Computed values

## LaIr3B2 in P6/mmm, #191
revTPSS results
total moment μ_tot: 0.00 μB per formula unit

## LiPt4In4 in R-3m, #166
r2SCAN meta-GGA results
total spin moment: 0.00 μB per formula unit

## MoVTe4 in P-6m2, #187
B3LYP results
total magnetic moment: 1.00 μB per formula unit

## Mn4Co5 in I4/mmm
DFT (PBEsol) results
remark: another spin order may be lower
total magnetic moment per formula unit: 16.97 μB

## Na3Cu3Zn2NiO6 in P31m
HSE06 hybrid DFT results
remark: another spin order may be lower
magnetic moment: 2.00 μB/formula unit

## VSnGe in P3112, #151
DFT (PBEsol) results
magnetic moment per formula unit: 0.27 μB

## RbLi6Se3 in P-3m1
r2SCAN meta-GGA results
total spin moment per formula unit: 0.00 μB

## Ba4InO in Cmcm, #63
optB86b-vdW results
remark: the magnetic order is undecided
total magnetic moment per formula unit: 1.05 μB

## Ru3P4 in I4122
r²SCAN+rVV10 results
net moment: 0.00 μB/formula unit

## Pb2CuPuO8 in C2/m, #12
r2SCAN meta-GGA results
total magnetic moment: 0.00 μB per formula unit

## SrZn2Sb2 in P-3m1, #164
r2SCAN meta-GGA results
total moment μ_tot: 0.00 μB per formula unit

## TiAuAl2 in P4/mmm, #123
r²SCAN+rVV10 results
magnetic moment: 0.00 μB/formula unit

## Sb3Se2 in R-3m
r²SCAN+rVV10 results
magnetic moment per formula unit: 0.00 μB

## orthorhombic perovskite samarium scandate
r2SCAN meta-GGA results
remark: 4f moments left out
net magnetic moment: 0.00 μB per formula unit

## Y2Os3Si5 in P4/mnc, #128
r2SCAN meta-GGA results
magnetic moment: 0.00 μB per formula unit

## K2SrTa2O7 in I4/mmm
HSE06 hybrid DFT results
magnetic moment: 0.00 μB per formula unit

## Rb4CuGe2O7 in P-1, #2
r²SCAN+U results
total magnetic moment: 0.00 μB per formula unit

## TaRuPt4 in F-43m, #216
HSE06 hybrid DFT results
remark: another spin order may be lower
net magnetic moment: 1.39 μB/formula unit

## Fr6At2Br3 in C2/m, #12
r²SCAN+rVV10 results
total spin moment: 0.79 μB per formula unit

## Rb5Cd2Tl11 in Amm2, #38
r²SCAN+rVV10 results
net moment per formula unit: 0.00 μB

## Li4YNiSi2 in R-3m, #166
DFT (PBE) results
total spin moment: 0.00 μB per formula unit

## HoPO4 in I41/amd
HISS results
remark: other calculations of this phase find no net moment
net magnetic moment: 4.00 μB per formula unit

## CeSi (cerium monosilicide) in Pnma, #62
r2SCAN meta-GGA results
remark: the magnetic order is undecided
magnetic moment: 0.00 μB per formula unit

## B2C in P4/mmm, #123
r2SCAN meta-GGA results
magnetic moment: 0.00 μB per formula unit